compound; symmetry; method; remark; result
cotunnite HfO2; Pnma; rSCAN; -; "volume of the unit cell (Z = 4) 116.8 Å³; volume per atom 9.737 Å³"
Pt₂Pd; Fmmm; r²SCAN; -; unit cell volume (Z = 4) 181.6 Å³
CuCdBS₃; Cc; HSEsol; -; "unit-cell volume 400.8 Å³; number of formula units Z 4"
Mn₆RuPtN₂; P4/mmm; PBE; doubtful; "unit cell volume 116.8 Å³; number of atoms in the cell 10"
GaY₃N₄; P4̄3m; r²SCAN; -; conventional cell volume (Z = 1) 131.0 Å³
Cd2MnS3; P63mc; r²SCAN; not the ground state; "unit cell volume 291.7 Å³; number of atoms in the cell 12"
Pb₂CdSn₂Te₅; P4mm; PBEsol; -; "cell volume V (10 atoms) 304.8 Å³; volume per atom 30.48 Å³"
CdZn₄S₄Se; Cm; PET-MAD-S 1.6 (machine-learned potential); -; "volume of the conventional unit cell 425.9 Å³; number of formula units Z 2"